First-principles data

Within DFT (PBEsol), Pd7Ni (space group #225) is found to have a mean density of states in a window of roughly ±0.2 eV centred on EF of 1.791 states/eV per atom, a spin polarization P close to the Fermi level of -37.45 %, a GH of 65.48 GPa, an E_VRH of 177.4 GPa, a C11 of 255.2 GPa and a C12 of 177.1 GPa.
Si3C (space group #115) (-0.8% biaxial strain in the (001) plane) was studied in GFN1-xTB (tight binding), where its mean density of states in a window of roughly ±0.2 eV centred on EF equals 0.167 states/eV per atom, its average Fermi velocity equals 2.719 10⁵ m/s, its E(ε) − E(0) equals 1.361 meV atom⁻¹ and its average in-plane normal stress (+ tensile, − compressive) equals -1.657 GPa.
Within r2SCAN meta-GGA, YSc2Se3 (space group #164) (on the lattice of YSc2S3) is found to have a mean density of states in a window of roughly ±0.2 eV centred on EF of 0.450 states/eV per atom.
Ba3MoSe6 (space group #12) was studied in DFT (PBEsol), where its mean density of states in a window of roughly ±0.2 eV centred on EF equals 0.396 states/eV per atom.